DFT results

Within r2SCAN, AuAgCa2 (P21/m, #11) is found to have an energy above hull (E_hull) of 0.0 meV per atom, a cohesive energy of 3.20 eV atom⁻¹, a total DOS at the Fermi energy of 0.62 per eV per atom, a band-structure Sommerfeld coefficient γ_band of 5.84 mJ/(mol K²), a crystallographic density Dx of 6.18 g/cc and a SOC-corrected formation energy of -0.590 eV atom⁻¹.
Within r2SCAN, Lu5Ir4Ge10 (P4/mbm) is found to have an energy above hull (E_hull) of 0.0 meV per atom, a cohesive energy of 5.45 eV atom⁻¹, a total DOS at the Fermi energy of 0.33 per eV per atom, a band-structure Sommerfeld coefficient γ_band of 14.8 mJ/(mol K²), a crystallographic density Dx of 11.2 g/cc and a SOC-corrected formation energy of -0.761 eV atom⁻¹.
RuZr5Sb2 (I4/mcm, #140) was studied in r2SCAN, where its energy above hull (E_hull) equals 74 meV per atom, its cohesive energy equals 5.64 eV atom⁻¹, its total DOS at the Fermi energy equals 0.96 per eV per atom, its band-structure Sommerfeld coefficient γ_band equals 18.00 mJ/(mol K²), its crystallographic density Dx equals 7.66 g/cc and its SOC-corrected formation energy equals -0.665 eV atom⁻¹.
Ga2Nb2Ti (P4/mbm, #127) was studied in r2SCAN, where its energy above hull (E_hull) equals 27 meV per atom, its cohesive energy equals 5.09 eV atom⁻¹, its total DOS at the Fermi energy equals 0.73 per eV per atom, its band-structure Sommerfeld coefficient γ_band equals 8.55 mJ/(mol K²) and its crystallographic density Dx equals 7.47 g/cc.